Computed values

[r²SCAN+rVV10] FeMnY₂ [R3m, rhombohedral]: total magnetic moment per atom = 0.14 μ_B/atom
[r²SCAN with HSE06 band edges] Ni₂Si/O-terminated diamond (001) interface (remark: this method failed its lab check): n-type Schottky barrier height = 2.87 eV, p-type Schottky barrier height = 2.42 eV
[r2SCAN] Er₂O₂S [P3̄m1, trigonal], temperature: 300 K: cubic-to-harmonic force ratio in percent at classical thermal displacements = 14, 4ph percentage of the scattering rate of heat-carrying modes = 4, percentage contribution of tunneling to thermal conductivity = 1
[HSE06] Mg3MnSn2Br18 [P-1]: maximum spin magnetic moment on a single atom = 3.694 μ_B
[r²SCAN+rVV10] SeTe₂Zn₃(133̄) surface [Cc, monoclinic], top layer a half-occupied layer of Zn, then Zn₄Te₄Se₂, from the bulk band edges: surface ionisation energy = 5.57 eV
[r²SCAN+rVV10 with HSE06 band edges] Cd₂HgSeTe₂ [Cmc2₁, orthorhombic], Li-on-Cd substitution (Li(Cd)), defect formation energy minimized over growth conditions: formation energy at the VBM for charge state 0 = 0.94 eV, formation energy at the VBM for charge state -1 = 0.97 eV
[Boltzmann equation in PET-MAD, on a structure that the potential relaxed and DFT didn't] YAsO4 [I41/amd], temperature: 300: off-diagonal share of the lattice thermal conductivity at room temperature in an MLIP-based BTE calculation = 2.81 %, four-phonon scattering fraction for heat-carrying phonons at room temperature (BTE, MLIP) = 6.1 %, phonon mean free path at 50% cumulative lattice thermal conductivity at room temperature (BTE, machine-learning potential) = 36.3 nm, a-axis lattice thermal conductivity at room temperature (BTE, machine-learned potential) = 10.73 W/m-K, b-axis lattice thermal conductivity at room temperature (machine-learned interatomic potential, phonon BTE) = 10.73 W/m-K, κL along c at room temperature (MLIP-BTE) = 19.99 W/m-K
[HISS] FeGe₂NaO₆ pyroxene(001) surface, film thickness 10.5 Å (remark: not the ground state): maximum spin magnetic moment on a single atom = 4.163 μ_B
[LDA] HfO₆Pb₂Ti [Fm3̄m, cubic]: heat of formation = -2.83 eV per atom
[r²SCAN+U] Sc3WO7 [C2221]: heat of formation = -3.31 eV per atom
[r2SCAN] CoRh₅ [P4/mmm, tetragonal] (remark: doubtful: it includes the strain energy of another functional's geometry): heat of formation = 0.03 eV per atom
[HSE06 + spin-orbit coupling] AgMnO4 [P21/c]: intrinsic S at 900 K = 188 μV K⁻¹
[r²SCAN+rVV10] F₄O₂Zn₂ [Cm, monoclinic]: energy above the convex hull = 73 meV/atom, atomization energy per atom = 3.48 eV per atom, density ρ = 3.92 g cm⁻³
[r2SCAN] Rb3U2NpO9 [P-3m1]: me* in the ab plane = 18 m_e, conduction-band effective mass along c = 27 m_e
[r²SCAN+rVV10] Al₃BiS₃ [R3m, rhombohedral]: density ρ = 3.88 g cm⁻³, energy relative to competing phases = 100 meV/atom, atomization energy per atom = 4.08 eV per atom
[LDA] Ag₂Au [I4/mmm, tetragonal], biaxial ε∥ = +3%, (001) plane: lowest ω_opt(Γ) (< 0 if imaginary) = 109.0 cm-1
[r²SCAN+rVV10] Sr2BiCoTi2O9 [P3c1]: density ρ = 6.65 g cm⁻³, energy relative to competing phases = 47 meV/atom, atomization energy per atom = 5.89 eV per atom
[PBEsol] AlPd₂SrTi [I4̄m2, tetragonal]: ρλ perpendicular to the c-axis = 11.67 10⁻¹⁶ Ω m², ρλ product along [001] = 24.91 10⁻¹⁶ Ω m², ν_VRH = 0.399
[PBEsol] CaCdCu₄O₆ [Pmm2, orthorhombic], biaxial ε∥ = +3%, (100) plane: lowest ω_opt(Γ) (< 0 if imaginary) = 69.48 cm-1
[r2SCAN] CoSn3 [Cmce]: pressure shift rate of the highest-frequency vibrational mode = 6.9 cm-1/GPa, Grüneisen constant of the highest-frequency vibration = 1.55, bulk modulus (K) = 47 GPa
[r2SCAN] PON [P1]: elastic stiffness constant C44 = 61.6 GPa, elastic stiffness constant C55 = 52.2 GPa, elastic stiffness constant C66 = 69.5 GPa, elastic stiffness constant C14 = -1.5 GPa, elastic stiffness constant C15 = 0.0 GPa, elastic stiffness constant C16 = 2.3 GPa
[r²SCAN+rVV10] C₆H₁₆N₂O₇P₂Zn [P1̄, triclinic]: elastic stiffness constant C45 = -0.9 GPa, elastic stiffness constant C46 = -1.0 GPa, elastic stiffness constant C56 = 8.4 GPa
[r²SCAN+rVV10] amorphous Ge28Sb19Te28Se25 (remark: a learned potential made the glass): density ρ = 5.375 g cm⁻³, Young's modulus of elasticity = 25.261 GPa, mean coordination number = 2.827, average bond length = 2.671 Å, per-atom formation energy = -0.047 eV per atom
[r²SCAN+rVV10] IrSTe₂Y₄ [P2/m, monoclinic]: interband contribution to ε2 at 0.5 eV = 33, interband contribution to ε2 at 0.75 eV = 22, interband contribution to ε2 at 1 eV = 7.6, interband contribution to ε2 at 1.25 eV = 4.1, interband contribution to ε2 at 1.5 eV = 3.2, interband contribution to ε2 at 2 eV = 4.1